* Pt₈Ca₂Si (Amm2), (151)-oriented surface: the study of adsorption in HSE06+D4 (starting from r2SCAN's structures) adsorption energy of H by HSE06+D4 -0.99 eV, adsorption energy of CO by HSE06+D4 -2.95 eV, adsorption energy of H less that of CO by HSE06+D4 1.96 eV
* Cd₂MgSe₃ (Imm2), (010)-oriented surface: the study of adsorption in HSE06+D4 (starting from r2SCAN+rVV10's structures) (remark: at this coverage) adsorption energy of H by HSE06+D4 1.60 eV